Simulation summary

Q: What does r²SCAN give for NbCrB4 (space group No. 191)?
A: The cell volume (6 atoms) is 51.72 Å³.

Task: estimate the PBE+D3(BJ) result for ReSSe (space group No. 160).
Answer: unit cell volume (hexagonal axes, Z = 3) 161.0 Å³

Task: estimate the r2SCAN+rVV10 result for AcCoBr (space group No. 164).
Answer: unit-cell volume 172.7 Å³ and number of atoms in the cell 6

Task: estimate the GGA-PBE result for MnTe (space group No. 225).
Answer: unit cell volume (8 atoms) 189.1 Å³

Task: estimate the r²SCAN result for MgZr2C (space group No. 160).
Answer: volume of the conventional unit cell (hexagonal axes) 229.5 Å³ and number of formula units Z 3

Task: estimate the PET-OMAD-S (machine-learned potential) result for rock-salt SnSb.
Answer: unit cell volume (Z = 4) 225.0 Å³

Task: estimate the HSE result for SrBi2O6 (space group No. 162).
Answer: volume of the conventional unit cell (Z = 1) 143.4 Å³

Q: What does HISS+SOC give for TaIrGe (space group No. 187)?
A: The unit cell volume (3 atoms) is 45.13 Å³.

Task: estimate the HSEsol result for SrCaP2Se6 (space group Pc).
Answer: unit cell volume 505.8 Å³ and number of formula units Z 2

Q: What does r²SCAN give for BaPd4Ag8 (space group No. 139)?
A: The cell volume (26 atoms) is 486.7 Å³ and the volume per atom is 18.72 Å³.

Q: What does GGA-PBEsol give for Zr8Ni (space group I4/mmm)?
A: The volume of the unit cell (Z = 2) is 369.8 Å³.

Task: estimate the PET-MAD-S 1.6 (machine-learned potential) result for Au5ScS4 (space group P-1).
Answer: unit cell volume 211.3 Å³ and number of formula units Z 1